Computed values

Task: estimate the PBEsol result for Ti6PtSb in Pm-3.
Answer: total magnetic moment per formula unit 0.00 μB

Task: estimate the r2SCAN result for TcMgCu2O4 in C2/c.
Answer: total magnetic moment per formula unit 0.00 μB

Q: What does HSEsol give for Ti2BaRaSe6 in P3m1?
A: The total magnetic moment per formula unit is 0.00 μB.

Q: What does r2SCAN+rVV10 give for RbY2CuS4 in Cmcm?
A: The total magnetic moment per formula unit is 0.00 μB.

Task: estimate the PBEsol result for LaRbF4 in I41/amd.
Answer: total magnetic moment per formula unit 0.00 μB

Task: estimate the r2SCAN result for gallium vanadate (GaVO4) in Cc.
Answer: total magnetic moment per formula unit 0.00 μB

Task: estimate the PBEsol result for MoSrF6 in Fm-3m (remark: other calculations of this phase find no net moment).
Answer: total magnetic moment per formula unit 2.0 μB

Task: estimate the r2SCAN result for Ni5MgSc in P3m1 (remark: the magnetic order is undecided).
Answer: total magnetic moment per formula unit 0.80 μB

Q: What does PBE give for SbMnO3 in I4mm?
A: The total magnetic moment per formula unit is 0.01 μB.

Q: What does AM05 give for Ga4Fe2WMoGe4 in I-42m (remark: another spin order may be lower)?
A: The total magnetic moment per formula unit is 4.67 μB.

Q: What does r2SCAN+rVV10 give for CaZn in Cmcm?
A: The total magnetic moment per formula unit is 0.00 μB.

Q: What does r2SCAN+rVV10 give for zinc-blende magnesium telluride?
A: The total magnetic moment per formula unit is 0.00 μB.

Task: estimate the r2SCAN result for Ba2EuAlO5 in P21.
Answer: total magnetic moment per formula unit 6.00 μB

Task: estimate the PBE result for Sn2In2Pd in P4bm.
Answer: total magnetic moment per formula unit 0.00 μB

Q: What does r2SCAN give for Bi2Pd9Fe in P4/mmm?
A: The total magnetic moment per formula unit is 4.38 μB.

Q: What does r2SCAN give for chalcopyrite CuBSe2 in I-42d?
A: The total magnetic moment per formula unit is 0.00 μB.

Q: What does PBEsol give for CuAg2NiO4 in P2/m?
A: The total magnetic moment per formula unit is 0.76 μB.

Q: What does PBEsol give for SnInAu2Pt2Th2 in P-3m1?
A: The total magnetic moment per formula unit is 0.00 μB.

Task: estimate the r2SCAN result for Cu3NiRe2Ti3 in I4mm.
Answer: total magnetic moment per formula unit 0.00 μB

Q: What does r2SCAN+rVV10 give for BeSr2SiF2 in P63/mmc?
A: The total magnetic moment per formula unit is 0.00 μB.

Q: What does r2SCAN+rVV10 give for MnAg2Se3S in Pmn21 (remark: the magnetic order is undecided)?
A: The total magnetic moment per formula unit is 0.00 μB.

Task: estimate the r2SCAN result for AlGa2B3 in P63/mmc.
Answer: total magnetic moment per formula unit 0.00 μB

Q: What does r2SCAN give for Al4GeO8 in P21?
A: The total magnetic moment per formula unit is 0.00 μB.

Q: What does r2SCAN give for BaRh2Ge2 in I4/mmm?
A: The total magnetic moment per formula unit is 0.00 μB.